DFT results

At the r2SCAN level, orthorhombic Mn3AsS2 (Immm, orthorhombic) shows a unit cell volume (Z = 2) of 210.4 Å³.

At the r2SCAN level, monoclinic Lu2Mo4O15 (P2_1/c, monoclinic) shows a conventional cell volume (Z = 2) of 646.8 Å³.

According to r2SCAN+rVV10, orthorhombic CsNaCuI3 (Cmcm, orthorhombic) has a cell volume V (24 atoms) of 861.6 Å³.

At the r2SCAN level, rhombohedral CeNi2Si (R-3m, rhombohedral) shows a unit cell volume (hexagonal axes) of 197.9 Å³ and a number of atoms in the cell of 12.

According to PET-OMat-S (machine-learned potential), rhombohedral Zr2Co2PSb (R3m, rhombohedral) has a unit cell volume (hexagonal axes) of 308.5 Å³ and a number of formula units Z of 3.

At the MACE-MPA-0 (machine-learned potential) level, hexagonal HfN (P6_3/mmc, hexagonal) shows a unit-cell volume of 46.67 Å³ and a number of formula units Z of 2.

According to PET-OMat-S (machine-learned potential), orthorhombic Fe3RuCoNi2 (Amm2, orthorhombic) has a cell volume of 331.1 Å³ and a number of formula units Z of 4.

At the r2SCAN level, tetragonal Tl2MgSiS4 (I-42m, tetragonal) shows a volume of the unit cell (Z = 2) of 387.5 Å³.

At the r2SCAN level, orthorhombic Fe2Pd6Zn (Fmmm, orthorhombic) shows a unit-cell volume of 515.2 Å³ and a number of formula units Z of 4.

At the r2SCAN level, orthorhombic ordered Al0.5In0.25Ga0.25N (Amm2, orthorhombic) shows a conventional cell volume of 189.8 Å³ and a number of atoms in the cell of 16.

At the r2SCAN+rVV10 level, AgAlTe2 (I-42d) shows a unit-cell volume of 483.7 Å³ and a number of atoms in the cell of 16.

At the PBE+U level, triclinic Li2VMo2O8 (P1, triclinic) shows a unit cell volume (13 atoms) of 138.5 Å³.

At the PET-OMat-S (machine-learned potential) level, monoclinic TaW5 (C2/m, monoclinic) shows a cell volume V (Z = 2) of 197.5 Å³.

At the r2SCAN+U level, CsPu2F7 (Cmmm) shows a conventional cell volume (20 atoms) of 409.4 Å³.

At the r2SCAN level, SrBe2(PO4)2 (P21/c) shows a volume of the unit cell (52 atoms) of 605.3 Å³.

According to rev-vdW-DF2, monoclinic Bi4As4Se8TeS3 (Pm, monoclinic) has a cell volume of 514.7 Å³ and a number of formula units Z of 1.

At the PBEsol level, monoclinic Sc6As2PSb3 (C2/m, monoclinic) shows a unit-cell volume (24 atoms) of 520.2 Å³.

According to r2SCAN, tetragonal RhAl2 (I4/mmm, tetragonal) has a cell volume (6 atoms) of 83.64 Å³.

According to r2SCANh, monoclinic Ti15Sn8GeO48 (C2, monoclinic) has a volume of the conventional unit cell of 1528 Å³ and a number of atoms in the cell of 144.

At the SevenNet-0 (machine-learned potential) level, rhombohedral LiOsP2O6 (R3m, rhombohedral) shows a volume of the unit cell (hexagonal axes, Z = 3) of 424.6 Å³ and a volume per atom of 14.15 Å³.

At the PBE level, trigonal CSi3 (P3m1, trigonal) shows a cell volume V (Z = 1) of 59.70 Å³.

At the HSE06 level, Ni2CuAl3 (P3m1) shows a unit cell volume of 77.91 Å³ and a number of formula units Z of 1.

At the r2SCAN0 level, diamond (C) shows a unit cell volume of 44.40 Å³ and a number of atoms in the cell of 8.

According to r2SCAN+rVV10, monoclinic AgMgInSe3 (Cm, monoclinic) has a conventional cell volume (12 atoms) of 325.2 Å³ and a volume per atom of 27.10 Å³.

According to vdW-DF-cx, alpha-TeO2 has a unit cell volume of 173.3 Å³ and a number of formula units Z of 4.

According to HSE06, orthorhombic BaMg2O3 (Immm, orthorhombic) has a conventional cell volume of 157.8 Å³ and a number of formula units Z of 2.

At the r2SCAN level, monoclinic HfTaO3N (Cm, monoclinic) shows a cell volume of 147.6 Å³ and a number of atoms in the cell of 12.

At the PBEsol level, tetragonal MnReIr8 (P4/m, tetragonal) shows a unit cell volume of 138.6 Å³ and a number of atoms in the cell of 10.

At the PET-MAD-S 1.6 (machine-learned potential) level, ZrTiC (Pmmn) shows a volume of the conventional unit cell (Z = 2) of 91.57 Å³ and a volume per atom of 15.26 Å³.

According to PET-OMAD-S (machine-learned potential), monoclinic Sr2BaPbTe4 (P2/m, monoclinic) has a unit cell volume (8 atoms) of 296.6 Å³.

According to HSE12s, tetragonal W2P (I4/mcm, tetragonal) has a unit cell volume (Z = 4) of 167.3 Å³ and a volume per atom of 13.94 Å³.

At the vdW-DF-cx level, tetragonal Li2ZnCl4 (P-42m, tetragonal) shows a unit cell volume of 162.6 Å³ and a number of formula units Z of 1.